orthorhombic RuSb2(010)/orthorhombic CaCl2(100) heterostructure
functional: r2SCAN+rVV10 with HSE06 band edges
VBO (RuSb2 relative to CaCl2): 3.84 eV
CBO (RuSb2 relative to CaCl2): -2.68 eV

TiTa2Nb6 (space group C2/m)
functional: DFT (r2SCAN)
optical absorption per unit volume of a small spherical particle in water between 400 and 700 nm: 15 μm²/μm³
optical absorption per unit volume of a small spherical particle in water between 700 and 1350 nm: 3.7 μm²/μm³

AuHgI3 (space group P-1, triclinic)
functional: r2SCAN+rVV10
volume per atom: 36.8 Å3/atom

NaNp5S8 (space group I-4)
functional: DFT (r2SCAN)
E_hull: 11 meV atom⁻¹
E_coh per atom: 5.42 eV per atom
density: 7.85 g/cm^3
SOC-corrected formation energy: -2.012 eV per atom

Al3Ti2Zn3 (space group Pmmm, orthorhombic)
functional: DFT (r2SCAN)
degree of cancellation of the positive thermal expansivity contribution by negative-γ phonon modes at T = 300 K (r2SCAN meta-GGA): 0.00 %
fully quasi-harmonic mean linear thermal expansivity at T = 300 K computed with r2SCAN: 12.1 ×10⁻⁶ K⁻¹

C14H32B2CoO18 (space group P-1, triclinic)
functional: hybrid DFT (HSE06)
theoretical band gap: 3.93 eV

Bi4MgNi2 (space group Cmcm, orthorhombic)
functional: r2SCAN+rVV10
shear modulus G: 20.4 GPa
Young's modulus (Y): 52.8 GPa
Poisson's ratio: 0.29
density: 9.69 g/cm^3
bulk modulus of elasticity: 40.6 GPa
universal elastic anisotropy (A_U): 1.9

Rh2NbGa (space group I4/mmm)
functional: DFT (r2SCAN)
enthalpy of formation: -0.69 eV per atom